Ba2Ca2P2S (I4/mmm, No. 139), hole transport by HSE06 + SOC -> maximum PF/τ at 300 K 11 ×10¹⁰ W/(m K² s), maximum PF/τ at 600 K 22 ×10¹⁰ W/(m K² s)
Li8PbO6 (R-3, No. 148), at a temperature of 300 K by r²SCAN -> phonon frequency below which 50% of the heat is carried 60 1/cm, phonon frequency below which 90% of the heat is carried 175 1/cm
Ag5In6 (C2/m, No. 12) by r²SCAN -> Ag 4d PDOS at E_F (states/eV/Ag atom) 0.050, In 5s PDOS at E_F (states/eV/In atom) 0.12, In 5p PDOS at E_F (states/eV/In atom) 0.36
amorphous Ge–Si–As–Se (9 at.% Ge, 29 at.% Si, 27 at.% As and 35 at.% Se) by r²SCAN with HSE06's shift (remark: a learned potential made the glass) -> n (λ = 1550 nm) 2.862